Computed values

| Compound | Space group | Case | Theory | Result |
|---|---|---|---|---|
| MoBi2O6 | Pbca | - | r²SCAN | nearest-neighbour Mo–O distance 1.88 Å; nearest-neighbour Bi–O distance 2.21 Å |
| cubic In2O3 | - | Ti(In)-O(i) pair | HSE | metastable (1+/0) CTL above the VBM 2.58 eV; metastable (1+/0) CTL below the CBM 0.03 eV; metastable (0/1−) CTL above the VBM 1.79 eV; metastable (0/1−) CTL below the CBM 0.81 eV |
| Ti5GeSb2 | I4/mcm | - | r²SCAN | avg. on-site spring constant k of Ti 138 N/m; avg. on-site spring constant k of Ge 179 N/m; avg. on-site spring constant k of Sb 179 N/m |
| AgBS2 | R3c | - | HSE | calculated smallest valence-to-conduction band separation at the same k-point 3.08 eV; calculated SOC-corrected band gap 3.00 eV |